DFT results

Crystal & Symmetry & Theory & Result \\
\hline
C6H2N10O10 & P2_1/c & r2SCAN + spin-orbit coupling & valence spin splitting 0.00 meV; valence spin splitting coefficient α 0.00 eV Å; conduction spin splitting 0.00 meV; conduction spin splitting coefficient α 0.00 eV Å \\
Ca4SiP4 & P4_2/nmc & r2SCAN + spin-orbit coupling & valence spin splitting 0.00 meV; valence spin splitting coefficient α 0.00 eV Å; conduction spin splitting 0.00 meV; conduction spin splitting coefficient α 0.00 eV Å \\
LuSc2N3 & P-3m1 & r2SCAN + spin-orbit coupling & valence spin splitting 0.00 meV; valence spin splitting coefficient α 0.00 eV Å; conduction spin splitting 0.00 meV; conduction spin splitting coefficient α 0.00 eV Å \\
LaGeO3Cl & C2/m & r2SCAN + spin-orbit coupling & valence spin splitting 0.00 meV; valence spin splitting coefficient α 0.00 eV Å; conduction spin splitting 0.00 meV; conduction spin splitting coefficient α 0.00 eV Å \\
Kurrol's salt (NaPO3) & P2_1/c & r2SCAN + spin-orbit coupling & valence spin splitting 0.00 meV; valence spin splitting coefficient α 0.00 eV Å; conduction spin splitting 0.00 meV; conduction spin splitting coefficient α 0.00 eV Å \\
K2PoTeO6 & Fm-3m & r2SCAN + spin-orbit coupling & valence spin splitting 0.00 meV; valence spin splitting coefficient α 0.00 eV Å; conduction spin splitting 0.00 meV; conduction spin splitting coefficient α 0.00 eV Å \\
Ba3Sr3Sb2As4 & P-62m & r2SCAN + spin-orbit coupling & valence spin splitting 0.00 meV; conduction spin splitting 0.00 meV \\
SiAsTe3 & R-3 & r2SCAN + spin-orbit coupling & valence spin splitting 0.00 meV; valence spin splitting coefficient α 0.00 eV Å; conduction spin splitting 0.00 meV; conduction spin splitting coefficient α 0.00 eV Å \\
KTlO & C2/m & r2SCAN + spin-orbit coupling & valence spin splitting 0.00 meV; valence spin splitting coefficient α 0.00 eV Å; conduction spin splitting 0.00 meV; conduction spin splitting coefficient α 0.00 eV Å \\
Sr2SiO4 & P2_1/m & r2SCAN + spin-orbit coupling & valence spin splitting 0.00 meV; valence spin splitting coefficient α 0.00 eV Å; conduction spin splitting 0.00 meV; conduction spin splitting coefficient α 0.00 eV Å \\
NaAc(SO4)2 & P-1 & r2SCAN + spin-orbit coupling & valence spin splitting 0.00 meV; valence spin splitting coefficient α 0.00 eV Å; conduction spin splitting 0.00 meV; conduction spin splitting coefficient α 0.00 eV Å \\
Na2MgGaF7 & Imma & r2SCAN + spin-orbit coupling & valence spin splitting 0.00 meV; valence spin splitting coefficient α 0.00 eV Å; conduction spin splitting 0.00 meV; conduction spin splitting coefficient α 0.00 eV Å \\
C4H4FN3O & P2_1/c & r2SCAN + spin-orbit coupling & valence spin splitting 0.00 meV; valence spin splitting coefficient α 0.00 eV Å; conduction spin splitting 0.00 meV; conduction spin splitting coefficient α 0.00 eV Å \\
K2Se2O5 & P1 & r2SCAN + spin-orbit coupling & valence spin splitting 0.00 meV; conduction spin splitting 9 meV; conduction spin splitting coefficient α 0.05 eV Å \\
Sr2AlHO3 & I4mm & r2SCAN + spin-orbit coupling & valence spin splitting 0.00 meV; conduction spin splitting 0.00 meV \\
PbPdF4 & I4/mcm & r2SCAN + spin-orbit coupling & valence spin splitting 0.00 meV; valence spin splitting coefficient α 0.00 eV Å; conduction spin splitting 0.00 meV; conduction spin splitting coefficient α 0.00 eV Å \\
Rb2ZnSnBr6 & R-3 & r2SCAN + spin-orbit coupling & valence spin splitting 0.00 meV; valence spin splitting coefficient α 0.00 eV Å; conduction spin splitting 0.00 meV; conduction spin splitting coefficient α 0.00 eV Å \\
BaYBSe4 & P2_1/m & r2SCAN + spin-orbit coupling & valence spin splitting 0.00 meV; valence spin splitting coefficient α 0.00 eV Å; conduction spin splitting 0.00 meV; conduction spin splitting coefficient α 0.00 eV Å \\
Rb(HF)(H2PO4) & Pna21 & r2SCAN + spin-orbit coupling & valence spin splitting 2 meV; conduction spin splitting 0.00 meV \\
Ca(NH2)2 & P2_1/c & r2SCAN + spin-orbit coupling & valence spin splitting 0.00 meV; valence spin splitting coefficient α 0.00 eV Å; conduction spin splitting 0.00 meV; conduction spin splitting coefficient α 0.00 eV Å \\
TiS2 & P6_3/mmc & r2SCAN + spin-orbit coupling & valence spin splitting 0.00 meV; valence spin splitting coefficient α 0.00 eV Å; conduction spin splitting 0.00 meV; conduction spin splitting coefficient α 0.00 eV Å \\
CuScOS & P222_1 & r2SCAN + spin-orbit coupling & valence spin splitting 12 meV; valence spin splitting coefficient α 0.23 eV Å; conduction spin splitting 0.00 meV \\
TiOF2 & C222_1 & r2SCAN + spin-orbit coupling & valence spin splitting 9 meV; conduction spin splitting 8 meV \\
C21H40N8O11 & P1 & r2SCAN + spin-orbit coupling & valence spin splitting 0.00 meV; conduction spin splitting 0.00 meV \\